{"compound": "B1 barium monoxide", "method": "revPBE+D3", "zone-center TO phonon frequency [cm-1]": 87.5, "expt.": "zone-centre TO phonon 132 cm⁻¹ (cubic)"}